Compound, Space group, System, Method, Remark, Result
Li3ScPu2Te6, No. 12, -, DFT-HSE06, -, calculated direct band gap 1.65 eV
C4H3F2N, No. 61, under an applied pressure of 2 GPa, GW (G0W0 from r²SCAN), -, calculated E_g (direct) 5.912 eV
LiAgRhF5, No. 15, -, DFT-r2SCAN, -, E above hull 10 meV atom⁻¹; energy of cohesion 3.80 eV per atom; calculated density 5.00 g/cm3
Mn3O2F4, P42/mnm, at 300 K, r²SCAN+U, -, a-axis phonon thermal conductivity κ_ph 6.5 W m⁻¹ K⁻¹; lattice thermal conductivity along the b axis 6.5 W m⁻¹ K⁻¹; κ_L along c 11 W m⁻¹ K⁻¹
TaPtTe5, Cmcm, "(041) surface, ending in Te over Te, PtTe (out of PtTe2), Ta, Te, Te and Te", r²SCAN+rVV10, -, electron work function 4.95 eV
Ti3AuO, No. 221, -, DFT-r2SCAN, -, mean atoms-in-molecules (AIM) charge on Ti 1.31 e; mean atoms-in-molecules (AIM) charge on Au -2.38 e; mean atoms-in-molecules (AIM) charge on O -1.56 e
Ti2Rh3Ir3, No. 6, -, DFT-r2SCAN, -, reflectivity (450 nm) 67 %; reflectivity (550 nm) 62 %; reflectivity (633 nm) 61 %; reflectivity (650 nm) 61 %
YSc0.5Lu0.5O3/SrSnO3 on YSc0.5Lu0.5O3(001), -, -, a dielectric-dependent hybrid + spin-orbit coupling, -, band offset VBM(YSc0.5Lu0.5O3) − VBM(SrSnO3) 1.009 eV; calculated bandgap of YSc0.5Lu0.5O3 6.707 eV; calculated bandgap of SrSnO3 4.462 eV
LuCrO2, No. 13, -, r²SCAN+U, -, mean atoms-in-molecules (AIM) charge on Lu 2.18 e; mean atoms-in-molecules (AIM) charge on Cr 0.71 e; mean atoms-in-molecules (AIM) charge on O -1.45 e
La2SiO4Se, No. 57, "Mg_La center, 4d site at (0.38, 0.54, 0.25)", DD-RSH-CAM, further charges may be stable, (-/+) defect level above the top of the valence band 1.17 eV; (-/+) defect level below the bottom of the conduction band 3.24 eV
CuAg5Sn2Sb2, No. 6, -, optB88-vdW, -, calculated energy band gap 0.00 eV
NiSn, No. 194, uniaxial [0001] strain of -1.5%, OFR2, -, "N(E) within ~0.2 eV of E_F 0.498 states/eV per atom; average Fermi velocity 7.327 10⁵ m/s; E_strained − E_unstrained 1.795 meV atom⁻¹; σ (uniaxial, tension positive) -2.377 GPa"
La4AlSn3, No. 25, "neutral V_La center (next to 7 Sn), supercell size: 32 atoms, reference: pure elements", DFT-HSE06, doubtful: it includes the strain energy of another functional's geometry, formation enthalpy 3.08 eV
Sc3InN4, P63/mmc, -, DFT-r2SCAN, -, volume 11.7 A^3/atom
Mg2ZnBN3, No. 194, -, DFT-r2SCAN, -, 1D u_rms(Mg) at 0 K 0.051 angstrom; 1D u_rms(Zn) at 0 K 0.042 angstrom; 1D u_rms(B) at 0 K 0.058 angstrom; 1D u_rms(N) at 0 K 0.056 angstrom
Ir2ZnB, No. 194, -, DFT-r2SCAN, -, DOS at E_F 0.34 per eV per atom